Computed values

## KLi2I3 (P-4m2, tetragonal)
r2SCAN+rVV10 results
distance to the convex hull: 20 meV/atom
cohesive energy E_c: 2.88 eV per atom
density: 3.53 g/cm³
spin-orbit-corrected formation energy per atom: -1.441 eV per atom

## CsPaH2F8 (P-3, trigonal)
r2SCAN results
distance to the convex hull: 49 meV/atom
cohesive energy E_c: 4.66 eV per atom
density: 4.34 g/cm³
spin-orbit-corrected formation energy per atom: -3.112 eV per atom

## LaCuNb2O7Cl (Pbam, orthorhombic)
r2SCAN results
distance to the convex hull: 30 meV/atom
cohesive energy E_c: 6.18 eV per atom
density: 5.02 g/cm³

## SrCu3Ti4O12 (strontium copper titanate) (Im-3, cubic)
r2SCAN+U results
distance to the convex hull: 10 meV/atom
density: 5.34 g/cm³

## KHSe3 (P-1, triclinic)
r2SCAN+rVV10 results
distance to the convex hull: 50 meV/atom
cohesive energy E_c: 2.72 eV per atom
density: 3.46 g/cm³

## Cs3Te2S (P-62m, hexagonal)
r2SCAN+rVV10 results
distance to the convex hull: 41 meV/atom
cohesive energy E_c: 2.82 eV per atom
density: 3.99 g/cm³
spin-orbit-corrected formation energy per atom: -1.080 eV per atom

## SrCuNpS3 (Cmcm)
r2SCAN results
distance to the convex hull: 2 meV/atom
cohesive energy E_c: 4.97 eV per atom
density: 5.88 g/cm³
spin-orbit-corrected formation energy per atom: -1.752 eV per atom

## RbSrPdF6 (Imma, orthorhombic)
r2SCAN results
distance to the convex hull: 46 meV/atom
cohesive energy E_c: 4.10 eV per atom
density: 4.16 g/cm³

## Cs2KBiF6 (Fm-3m)
r2SCAN results
distance to the convex hull: 5 meV/atom
cohesive energy E_c: 3.83 eV per atom
density: 4.73 g/cm³
spin-orbit-corrected formation energy per atom: -2.795 eV per atom

## PbNiIn2O6 (R3, rhombohedral)
r2SCAN+U results
distance to the convex hull: 41 meV/atom
density: 7.91 g/cm³
spin-orbit-corrected formation energy per atom: -1.478 eV per atom

## RbCo2O4 (Pmmn)
r2SCAN+U results
distance to the convex hull: 0.0 meV/atom
density: 4.89 g/cm³

## Tl8TeI3Cl3 (R-3m, rhombohedral)
r2SCAN+rVV10 results
distance to the convex hull: 60 meV/atom
cohesive energy E_c: 2.76 eV per atom
density: 6.54 g/cm³
spin-orbit-corrected formation energy per atom: -0.707 eV per atom

## Na3Ag5Cl8 (R-3m)
r2SCAN results
distance to the convex hull: 6 meV/atom
cohesive energy E_c: 2.93 eV per atom
density: 4.28 g/cm³

## BaSrHgSn (F-43m, cubic)
r2SCAN results
distance to the convex hull: 6 meV/atom
cohesive energy E_c: 2.63 eV per atom
density: 6.42 g/cm³
spin-orbit-corrected formation energy per atom: -0.751 eV per atom

## Pb2SiO4 (lead orthosilicate) (P-1, triclinic)
r2SCAN results
distance to the convex hull: 0.0 meV/atom
cohesive energy E_c: 5.15 eV per atom
density: 7.44 g/cm³
spin-orbit-corrected formation energy per atom: -1.975 eV per atom
expt.: Pb2SiO4 (P2/m): density 7600 kg/m³; Pb2SiO4 (phase not stated): formation enthalpy -1363.1 kJ/mol (298 K)

## InSn2SbTe5 (Cmc2_1, orthorhombic)
r2SCAN+rVV10 results
distance to the convex hull: 32 meV/atom
cohesive energy E_c: 3.01 eV per atom
density: 6.18 g/cm³
spin-orbit-corrected formation energy per atom: -0.237 eV per atom

## Rb3Ce2HoS6 (C2/m, monoclinic)
r2SCAN+rVV10 results
remark: 4f levels left out
distance to the convex hull: 6 meV/atom
density: 4.33 g/cm³
total magnetic moment without the Ho 4f contribution: 2 μB per formula unit

## Ra2YNbO6 (Fm-3m)
r2SCAN results
distance to the convex hull: 0.0 meV/atom
cohesive energy E_c: 6.38 eV per atom
density: 7.78 g/cm³
spin-orbit-corrected formation energy per atom: -3.331 eV per atom

## Cu15Ta3Nb2S20 (P-42m, tetragonal)
r2SCAN results
distance to the convex hull: 0.0 meV/atom
cohesive energy E_c: 4.57 eV per atom
density: 4.66 g/cm³
spin-orbit-corrected formation energy per atom: -0.718 eV per atom
cohesive energy with SOC: 4.52 eV per atom

## Sr2PbTiO6 (P2_1/c, monoclinic)
r2SCAN results
distance to the convex hull: 33 meV/atom
cohesive energy E_c: 5.47 eV per atom
density: 6.59 g/cm³
spin-orbit-corrected formation energy per atom: -2.636 eV per atom

## MgMn6Nb4O18 (P3)
r2SCAN+U results
distance to the convex hull: 86 meV/atom
density: 4.92 g/cm³

## AgMgCr2O8 (C2/m)
r2SCAN results
distance to the convex hull: 24 meV/atom
cohesive energy E_c: 4.61 eV per atom
density: 3.89 g/cm³

## Ba5GaRh2O11 (Pnma)
r2SCAN results
distance to the convex hull: 0.0 meV/atom
cohesive energy E_c: 5.14 eV per atom
density: 6.21 g/cm³

## C12H8Cl3NO2S (P-1, triclinic)
r2SCAN+rVV10 results
distance to the convex hull: 293 meV/atom
cohesive energy E_c: 4.93 eV per atom
density: 1.75 g/cm³

## K2Np2Se5 (Cmce, orthorhombic)
r2SCAN+rVV10 results
distance to the convex hull: 63 meV/atom
cohesive energy E_c: 4.37 eV per atom
density: 6.31 g/cm³
spin-orbit-corrected formation energy per atom: -1.566 eV per atom

## (N2H5)2(C6O4Cl2) (P21/c)
r2SCAN+rVV10 results
distance to the convex hull: 303 meV/atom
cohesive energy E_c: 4.36 eV per atom
density: 1.91 g/cm³

## BaCuBe2F8 (C2/m, monoclinic)
r2SCAN results
distance to the convex hull: 43 meV/atom
cohesive energy E_c: 4.97 eV per atom
density: 3.86 g/cm³

## Na6MnO4 (P6_3mc, hexagonal)
r2SCAN+U results
distance to the convex hull: 14 meV/atom
density: 2.88 g/cm³

## Na3SrEu2BiSb2 (Amm2, orthorhombic)
r2SCAN+rVV10 results
distance to the convex hull: 3 meV/atom
cohesive energy E_c: 2.99 eV per atom
density: 5.44 g/cm³
spin-orbit-corrected formation energy per atom: -0.950 eV per atom

## C19H16N2OS (P1)
r2SCAN+rVV10 results
distance to the convex hull: 185 meV/atom
cohesive energy E_c: 5.17 eV per atom
density: 1.42 g/cm³

## MgMnP2O7 (P-1, triclinic)
r2SCAN+U results
distance to the convex hull: 40 meV/atom
density: 3.34 g/cm³

## 3R-silver cobalt oxide
r2SCAN+U results
distance to the convex hull: 0.0 meV/atom
density: 7.57 g/cm³